With PBEsol, we obtain for orthorhombic Pt5Cu [Cmmm] a bulk modulus of 270 GPa. Calculations on cubic ZrNbCo4 [F-43m] with r2SCAN yield a bulk modulus of 186 GPa. Calculations on orthorhombic Au3Cu3Ga2 [Pmmm] with r2SCAN yield a bulk modulus of 143 GPa. Calculations on hexagonal La2CuZnSi2 [P-6m2] with r2SCAN yield a bulk modulus of 83 GPa.